First-principles data

Within r2SCAN, Rh$_{2}$Fe$_{6}$N (space group I4/mmm, No. 139) is found to have a unit cell volume (Z = 2) of 218.5 Å³.
Zn$_{2}$Mg$_{3}$ (space group P$\bar{3}$m1, No. 164) was studied in mBEEF, where its volume of the unit cell equals 99.34 Å³ and its number of formula units Z equals 1.